DFT results

AgPtSr6 (Amm2) by PET-OMat-S (machine-learned potential) → volume of the conventional unit cell (16 atoms) 650.5 Å³